Computed values

compound & symmetry & method & calculated electronic band gap at the HISS level [eV] & calculated HISS minimum direct gap minus fundamental gap [eV] \\
\hline
tetragonal Y$_3$Si$_6$N$_{11}$ & P4bm & HISS & 4.93 & 0.06 \\